Co2GeS4 [Pmn21, #31] was studied in DFT (r2SCAN), where its conventional cell volume equals 285.3 Å³, its number of atoms in the cell equals 14 and its volume per atom equals 20.38 Å³.

Within r²SCAN+rVV10, TaCo2B4 [Immm, #71] is found to have a conventional cell volume of 116.3 Å³, a number of formula units Z of 2 and a volume per atom of 8.305 Å³.

Within r²SCAN+rVV10, CrGeS3 [R-3] is found to have a conventional cell volume (hexagonal axes, 30 atoms) of 581.1 Å³.

Ba2Au3 [R-3m, #166] was studied in BEEF-vdW, where its conventional cell volume (hexagonal axes, 15 atoms) equals 509.8 Å³ and its volume per atom equals 33.99 Å³.

Within SevenNet-l3i5 (machine-learned potential), TiMoHfO9 [P4mm] (remark: doubtful: it relaxed to a cell whose proportions differ from the given one's by over 8%) is found to have a conventional cell volume (12 atoms) of 191.3 Å³ and a volume per atom of 15.94 Å³.

beta-cristobalite-type GeO2 [I-42d, #122] was studied in revPBE+D3(BJ), where its conventional cell volume (12 atoms) equals 185.7 Å³.

Within DFT (LDA), Cu2TlAlSe4 [I-42m, #121] is found to have a conventional cell volume of 360.4 Å³ and a number of atoms in the cell of 16.

TiNi2Al9 [P-1] was studied in DFT (r2SCAN), where its conventional cell volume equals 174.2 Å³ and its number of formula units Z equals 1.